First-principles data

formula, space group, method, result
Ba2Cu15Zn2, R-3m, r²SCAN, unit cell volume (hexagonal axes) 852.7 Å³; number of atoms in the cell 57
magnesium titanium trioxide perovskite, Pnma, r²SCAN0+SOC, unit cell volume (Z = 4) 192.7 Å³
PbGa2, Fd-3m, PET-OMat-S (machine-learned potential), unit cell volume (24 atoms) 574.2 Å³
wurtzite cadmium(II) selenide, P63mc, GGA-PBEsol, unit cell volume (Z = 2) 112.5 Å³
SrPbTeO6, P312, r²SCAN+rVV10, unit cell volume 135.3 Å³; number of atoms in the cell 9
cubic SrTiO3, Pm-3m, GGA-PBE, unit cell volume 60.80 Å³; number of atoms in the cell 5
MgV2O6, C2/m, GGA-PBEsol, unit cell volume 236.9 Å³; number of atoms in the cell 18
ScNd2Si2, P4/mbm, GGA-PBE, unit cell volume (Z = 2) 241.1 Å³
Sn2RuMn5Sc4, C2/m, HSE, unit cell volume (Z = 2) 454.7 Å³
Cu4PtCo2, P1, EAM (force field), unit cell volume 81.25 Å³; number of atoms in the cell 7
Ti6Cd13LiCl38, P1, r²SCAN+U+rVV10, unit cell volume 1400 Å³; number of formula units Z 1
VAg6Cl8, Fm-3m, r²SCAN+rVV10, unit cell volume 1311 Å³; number of atoms in the cell 60; volume per atom 21.85 Å³
ordered Cd0.75Zn0.25Te, Pmm2, WC, unit cell volume 258.0 Å³; number of atoms in the cell 8; volume per atom 32.25 Å³
GaAu2Mn, Fm-3m, r²SCAN, unit cell volume (16 atoms) 262.7 Å³
KNaIn2Si2, P4mm, PET-MAD-S 1.6 (machine-learned potential), unit cell volume (6 atoms) 161.4 Å³; volume per atom 26.91 Å³
trirutile magnesium antimonate, -, GGA-PBE, unit cell volume 211.5 Å³; number of formula units Z 2
BeLiAs, P4/nmm, PBE+D3(BJ), unit cell volume (Z = 2) 82.02 Å³; volume per atom 13.67 Å³
ordered Sn0.125Ge0.875B3, Cm, HSE, unit cell volume (64 atoms) 692.5 Å³
Nd2O2Se, P-3m1, GGA-PBEsol, unit cell volume 92.17 Å³; number of atoms in the cell 5
VWMoMn, F-43m, GGA-PBEsol, unit cell volume 217.4 Å³; number of atoms in the cell 16; volume per atom 13.59 Å³
ZnAu5Ag4, P2/m, r²SCAN, unit cell volume 170.7 Å³; number of formula units Z 1
PdAu2Cr, P4/mmm, GGA-PBEsol, unit cell volume 62.50 Å³; number of formula units Z 1
NaGeO, I4/mmm, MACE-MPA-0 (machine-learned potential), unit cell volume (12 atoms) 236.1 Å³
C10H12N2, P21/c, r²SCAN+D3(BJ), unit cell volume 404.8 Å³; number of formula units Z 2; volume per atom 8.434 Å³